First-principles data

compound, space group, case, experiment, functional, remark, result
Au2NiAl, P4mm, -, -, DFT (r2SCAN), "metallic, and in good metals electrons carry most of the heat", bulk over shear modulus 4.80; longitudinal sound speed 3.89 km/s; transverse sound speed 1.57 km/s; mean sound speed 1.78 km/s; Debye temperature 216 K; minimum lattice thermal conductivity 0.65 W/(m K)
HfTiNb2, F-43m, -, -, DFT (r2SCAN), -, mean field temperature 750 K; Curie Weiss temperature 561 K; magnon bandwidth 295 meV
Na2CdPdF6, P21/c, -, -, DFT (r2SCAN), -, formation energy -2.32 eV/atom
rhombohedral antimony selenide, R-3m, non-spin-polarized, Sb2Se3 (Pnma): formation enthalpy -0.2647 eV/atom (298 K), r2SCAN+rVV10, -, formation energy -0.27 eV/atom
Al5N2As2Sb, R3m, -, -, rSCAN, -, density of states within about 0.2 eV of the Fermi level 0.130 states/eV per atom
Ga2TeSe2, I4_1md, n-type conduction, -, HSE06 + spin-orbit coupling, -, highest power factor over relaxation time (300 K) 12 ×10¹⁰ W/(m K² s); highest power factor over relaxation time (600 K) 35 ×10¹⁰ W/(m K² s); highest power factor over relaxation time (900 K) 51 ×10¹⁰ W/(m K² s)
lithium zinc antimonide, F-43m, at T = 300 K, -, DFT (r2SCAN), -, cubic forces at classical thermal displacements percent of harmonic 27; four phonon percent of heat carrying phonons scattering 14; tunnelling percent of conductivity 1
FePt2Zn, P4/mmm, -, -, DFT (r2SCAN), -, formation energy -0.48 eV/atom
AgCuGa2Te2Se2, C2, nitrogen atom occupying a tellurium lattice site (N_Te), -, DD-RSH-CAM, -, transition level above valence band (0/-1) 0.04 eV; transition level below conduction band (0/-1) 1.49 eV
Lu3Se2S2, C2/m, -, -, "Eliashberg theory (on r2SCAN's linear response, with PBEsol's spin-orbit correction)", -, "Sommerfeld coefficient γ in r2SCAN, with any correction for spin-orbit coupling 5.67 mJ/(mol K²); superconducting temperature by anisotropic Eliashberg theory in r2SCAN, with any correction for spin-orbit coupling 0.1 K; electron-phonon coupling λ 0.32; superconducting temperature by isotropic Eliashberg theory in r2SCAN, with any correction for spin-orbit coupling 0.0 K; product of λ and the phonons' mean square energy in r2SCAN, with any correction for spin-orbit coupling 101 meV²; logarithmic mean energy of the phonons that couple 13.5 meV"
La3MnAlS7, P6_3, "yttrium atom occupying a lanthanum lattice site (Y_La), 1 out of 6", -, DFT-PBEsol, not the ground state, net spin moment of the cell 10 μB; largest spin moment on one atom 4.160 μB
K3Y2USe6, C2/m, -, -, r2SCAN+rVV10, -, volume 29.2 Å³/atom